Simulation summary

non-crystalline 69.5SiO2–19.8B2O3–10.8TiO2 (mol%) was studied in r²SCAN+rVV10 (remark: a learned potential made the glass), where its S_vib(300 K) equals 1.72 k_B per atom and its ZPVE equals 110 meV per atom.
Within r²SCAN+rVV10, glassy Nb-Ta-W-O (cation ratio Nb:Ta:W = 76:13:11) (remark: a learned potential made the glass; the cells have voids) is found to have a S_vib(300 K) of 2.43 k_B per atom and a ZPVE of 71.8 meV per atom.